crystal  symmetry  theory  energy above the convex hull of competing phases [meV atom⁻¹]
NbMo4SiB2  I4/mcm  r2SCAN  27